Calculated properties

Q: What does r2SCAN meta-GGA give for orthorhombic Ca3 La2 Y2 (Cmmm, #65)?
A: The magnetic moment per formula unit is 0.26 μB.

Q: What does r2SCAN meta-GGA give for rhombohedral Al2 C1 N1 O1 Sc1 (R$\bar{3}$m, #166)?
A: The magnetic moment is 0.00 μB/formula unit.

Task: estimate the r2SCAN+U result for LiTlFe4O8 (F-43m).
Answer: total spin moment 0.00 μB/formula unit

Task: estimate the r2SCAN meta-GGA result for cubic Pt2 Sc1 Zr1 (Fm$\bar{3}$m, #225).
Answer: total magnetic moment 0.00 μB per formula unit

Task: estimate the DFT (PBEsol) result for monoclinic C1 N2 Ti2 V1 (Cm, #8).
Answer: total spin moment 0.19 μB per formula unit

Q: What does r2SCAN meta-GGA give for orthorhombic Fe1 P1 Se1 (Pmn2$_{1}$, #31) (remark: other calculations of this phase find no net moment)?
A: The magnetic moment is 0.85 μB per formula unit.

Task: estimate the r2SCAN meta-GGA result for VTi2Si2C5 (P3m1) (remark: another spin order may be lower).
Answer: net moment per formula unit 0.88 μB

Task: estimate the r2SCAN meta-GGA result for tetragonal Al3 Ni12 Sb1 (P4/mmm, #123).
Answer: total spin moment per formula unit 0.00 μB